| Compound | Space group | Theory | Result |
|---|---|---|---|
| CaPd2Si2 | I4/mmm, no. 139 | DFT-r2SCAN | unit cell volume (Z = 2) 173.6 Å³; volume per atom 17.36 Å³ |
| MgHg2S3 | Imm2 | PET-OMat-S (machine-learned potential) | unit-cell volume (Z = 2) 306.7 Å³ |
| Co2Ni3In | P21/m | DFT-r2SCAN | cell volume V 145.1 Å³; number of formula units Z 2; volume per atom 12.09 Å³ |
| Ba2BiNbO6 | I4/m, no. 87 | DFT-r2SCAN | conventional cell volume 315.3 Å³; number of atoms in the cell 20 |
| ZrV2N3 | P4/nmm, no. 129 | DFT-PBEsol | unit cell volume 117.7 Å³; number of formula units Z 2 |
| InAl5As6 | P3m1, no. 156 | PET-OMat-S (machine-learned potential) | unit cell volume (Z = 1) 293.7 Å³ |
| Ti3WPd2 | Cmmm, no. 65 | r²SCAN+SOC | unit cell volume (Z = 2) 187.2 Å³ |
| Ga4AlP3As2 | R3m | DFT-r2SCAN | unit cell volume (hexagonal axes) 638.1 Å³; number of formula units Z 3; volume per atom 21.27 Å³ |